- alpha-gallium arsenate, Cl_O, Wyckoff 6c, x = 0.1, y = 0.7, z = 0.79, in the chemical potential limit that most favors the defect: r²SCAN with HSE06 band edges energy of formation for net charge +1 with the electron chemical potential at the VBM -1.57 eV, energy of formation for net charge 0 with the electron chemical potential at the VBM 2.59 eV, energy of formation for net charge -1 with the electron chemical potential at the VBM 6.50 eV
- silver copper sulfide [Pnma], V_Ag, defect formation energy minimized over growth conditions: r²SCAN with HSE06 band edges energy of formation for net charge 0 with the electron chemical potential at the VBM 0.65 eV, energy of formation for net charge -1 with the electron chemical potential at the VBM 0.69 eV
- HgCd2Se3 [Cc], Hg on Cd's site, site 4a at 0.5 0.08 0.5, in the growth that favours it most: r²SCAN+rVV10 with HSE06 band edges energy of formation for net charge +2 with the electron chemical potential at the VBM 0.72 eV, energy of formation for net charge 0 with the electron chemical potential at the VBM 0.05 eV
- SrSc₂S₄ [Pnma], Mg_Sc, Wyckoff 4c, x = 0.06, y = 0.25, z = 0.39, in the chemical potential limit that most favors the defect: r²SCAN with HSE06 band edges (remark: further charges may be stable) energy of formation for net charge +1 with the electron chemical potential at the VBM 0.96 eV, energy of formation for net charge -1 with the electron chemical potential at the VBM 1.28 eV